{"compound": "Fe3Ir5", "space_group": "P2/m", "method": "GGA-PBEsol", "lattice constant a [Å]": 5.258, "b-axis lattice constant [Å]": 3.748, "length of lattice vector c [Å]": 5.259, "D_calc [g/cm^3]": 18.09, "⟨d_NN⟩ [Å]": 2.593, "β angle of the conventional unit cell [°]": 91.83}
{"compound": "B5CoO10Sm", "space_group": "P2_1/c", "method": "HSE06", "remark": "4f levels left out", "calculated E_g [eV]": 5.02}